Calculated properties

ordered Ta0.5Nb0.5W2 [P-1] by N12 => volume per atom 16.3 Å³/atom
LaAuO2 [Pnnm] by optB88-vdW (remark: doubtful) => orientationally averaged effective hole mass (harmonic average) 1.029 m0
I4/mmm Ba2SnO4(001) on P4/nmm CaHCl(001) by r²SCAN+rVV10 => work of separation per unit area 0.25 J m-2, shortest distance across the interface 3.28 Å, interface dipole Δ 0.04 eV
Ga2AlIn2N5 [R3m] by PET-OMat-S (machine-learned potential) => softest optical mode frequency at q = 0 (negative if unstable) 61.74 1/cm